formula  symmetry  theory  remark  result
MnP₄O₁₂  P2₁, #4  r2SCAN+U and HSE06  -  single-crystal elastic constant C46 -3.5 GPa
Sr2VO3(PO4)  Cm  DFT-r2SCAN  -  single-crystal elastic constant C11 153 GPa; single-crystal elastic constant C12 43.8 GPa; single-crystal elastic constant C13 54.2 GPa; single-crystal elastic constant C22 97.5 GPa; single-crystal elastic constant C23 59.4 GPa; single-crystal elastic constant C33 91.5 GPa
In2Si2O7  C2/m  DFT-r2SCAN  -  single-crystal elastic constant C11 295 GPa; single-crystal elastic constant C12 112 GPa; single-crystal elastic constant C13 131 GPa; single-crystal elastic constant C22 237 GPa; single-crystal elastic constant C23 144 GPa; single-crystal elastic constant C33 251 GPa
C₈H₂₀Cl₄N₂Pb  P2₁/c, #14  r2SCAN+rVV10  -  single-crystal elastic constant C11 21.8 GPa; single-crystal elastic constant C12 12.4 GPa; single-crystal elastic constant C13 10.7 GPa; single-crystal elastic constant C22 26.0 GPa; single-crystal elastic constant C23 14.7 GPa; single-crystal elastic constant C33 27.8 GPa
Ca₂Mn₂C₂N  C2/m, #12  DFT-r2SCAN  -  single-crystal elastic constant C11 232 GPa; single-crystal elastic constant C12 36.9 GPa; single-crystal elastic constant C13 67.6 GPa; single-crystal elastic constant C22 206 GPa; single-crystal elastic constant C23 61.4 GPa; single-crystal elastic constant C33 186 GPa
Ba₂ZnSc(BO₃)₃  P1̄, #2  DFT-r2SCAN  -  single-crystal elastic constant C11 122 GPa; single-crystal elastic constant C12 66.3 GPa; single-crystal elastic constant C13 46.9 GPa; single-crystal elastic constant C22 143 GPa; single-crystal elastic constant C23 48.9 GPa; single-crystal elastic constant C33 214 GPa
Zr₂Ru₃Si₄  C2/c, #15  DFT-r2SCAN  -  single-crystal elastic constant C44 111 GPa; single-crystal elastic constant C55 107 GPa; single-crystal elastic constant C66 96.0 GPa; single-crystal elastic constant C15 10.9 GPa; single-crystal elastic constant C25 5.2 GPa; single-crystal elastic constant C35 2.0 GPa
RbTaSiS5  P-1  r2SCAN+rVV10  -  single-crystal elastic constant C44 22.3 GPa; single-crystal elastic constant C55 17.3 GPa; single-crystal elastic constant C66 8.8 GPa; single-crystal elastic constant C14 -3.9 GPa; single-crystal elastic constant C15 3.8 GPa; single-crystal elastic constant C16 -0.3 GPa
MgMnV5O12  P1  r2SCAN+U  -  single-crystal elastic constant C11 144 GPa; single-crystal elastic constant C12 72.7 GPa; single-crystal elastic constant C13 58.2 GPa; single-crystal elastic constant C22 183 GPa; single-crystal elastic constant C23 69.5 GPa; single-crystal elastic constant C33 142 GPa
C16H12N2O6Zn  P-1  r2SCAN+rVV10  -  single-crystal elastic constant C24 2.3 GPa; single-crystal elastic constant C25 -5.3 GPa; single-crystal elastic constant C26 7.3 GPa; single-crystal elastic constant C34 4.1 GPa; single-crystal elastic constant C35 -1.3 GPa; single-crystal elastic constant C36 -0.8 GPa
YSc₂In₃Se₆  C2/m, #12  r2SCAN+rVV10  -  single-crystal elastic constant C46 11.2 GPa
BaFe2P2  I4/mmm  DFT-r2SCAN  -  single-crystal elastic constant C11 137 GPa; single-crystal elastic constant C12 19.3 GPa; single-crystal elastic constant C13 39.6 GPa; single-crystal elastic constant C33 98.4 GPa; single-crystal elastic constant C44 44.3 GPa; single-crystal elastic constant C66 56.0 GPa
AgBi₂VO₆  R3, #146  DFT-r2SCAN  elastically unstable  single-crystal elastic constant C15 3.8 GPa
NiRh4Pd  P4/mmm  DFT-r2SCAN  -  single-crystal elastic constant C11 411 GPa; single-crystal elastic constant C12 109 GPa; single-crystal elastic constant C13 166 GPa; single-crystal elastic constant C33 288 GPa; single-crystal elastic constant C44 133 GPa; single-crystal elastic constant C66 80.9 GPa
HgZnTe2  Pmn21  r2SCAN+rVV10 and r2SCAN  -  single-crystal elastic constant C44 14.6 GPa; single-crystal elastic constant C55 14.4 GPa; single-crystal elastic constant C66 16.6 GPa
Ca₂ZnF₈  P1̄, #2  DFT-r2SCAN  -  single-crystal elastic constant C45 -5.9 GPa; single-crystal elastic constant C46 -0.4 GPa; single-crystal elastic constant C56 9.2 GPa